Calculated properties

CaCu5In7 (Imm2, No. 44)
functional: r2SCAN
mean Bader basin volume (Ca): 14.4 Å³
mean Bader basin volume (Cu): 15.4 Å³
mean Bader basin volume (In): 21.8 Å³

CoGeS (P21/c, No. 14)
functional: r2SCAN shifted to the HSE06 gap
computed onset above band gap: 0.43 eV
onset of direct absorption at 10 per μm: 1.08 eV
direct absorption at 589 nm: 51 per μm
efficiency of an ideal solar cell 0.5 μm thick by direct absorption: 8.6 %

Ag(111) bonded to CaWO4(001) (scheelite structure)
functional: r2SCAN+rVV10
spacing: 2.52 Å

AlCo5Cu (I4mm, No. 107), -0.8% biaxial strain in the (001) plane
functional: PBEsol
net magnetic moment: 0.9 μB/atom

Br8Fe2K3 (P-1, No. 2)
functional: r2SCAN+U+rVV10
formation energy: -1.3 eV/atom

FeGaMo (P-62m, No. 189)
functional: r2SCAN
remark: doubtful: the average over energy may be far from the value at the Fermi level itself, and can even change the other way
density of states within about 0.4 eV of the Fermi level: 0.524 states/eV per atom

monoclinic vanadium trioxide
functional: r2SCAN+U
hole mass (at 11° from the normal to the bc plane): 2.4 m_e
hole mass (along b): 11 m_e
hole mass (at 11° from c): 11 m_e

As3Sc4Se (Cmmm, No. 65)
functional: r2SCAN
states at the Fermi level: 0.24 per eV per atom